Calculated properties

ZnCd2Sn3O6 (zinc cadmium tin oxide) (P4mm) was studied in rev-vdW-DF2, where its conventional cell volume equals 206.4 Å³ and its number of atoms in the cell equals 12. Within r2SCAN+rVV10, YTiSi (yttrium titanium silicide) (P4/nmm) is found to have a conventional cell volume of 123.2 Å³ and a number of formula units Z of 2.